First-principles data

With r²SCAN+rVV10, we obtain for tetragonal TlS [I4/mcm] a linear pressure coefficient of Eg of -163 meV/GPa, a theoretical hydrostatic deformation potential of the gap (dE_g/dlnV) of 5.36 eV, a theoretical hydrostatic deformation potential of the lowest direct gap (dE/d ln V) of 2.79 eV and an inverse volume compressibility of 32.9 GPa. Experiment gives TlS (I4/mcm) a bulk modulus of 29 GPa (TlSe type (TlS I), polycrystal, 298 K, high-pressure X-ray diffraction).
With r²SCAN+rVV10, we obtain for C12H16FeN2O8 [C2/m] a linear pressure coefficient of Eg of -64.3 meV/GPa, a theoretical hydrostatic deformation potential of the gap (dE_g/dlnV) of 1.13 eV, a theoretical hydrostatic deformation potential of the lowest direct gap (dE/d ln V) of 1.13 eV, a logarithmic derivative of the magnetic moment with respect to volume of -0.14 and an inverse volume compressibility of 17.6 GPa.
Calculations on Tb2O2Te [I4/mmm] with r²SCAN (remark: 4f levels left out) yield a linear pressure coefficient of Eg of 15.2 meV/GPa, a theoretical hydrostatic deformation potential of the gap (dE_g/dlnV) of -1.31 eV, a theoretical hydrostatic deformation potential of the lowest direct gap (dE/d ln V) of -1.76 eV and an inverse volume compressibility of 85.9 GPa.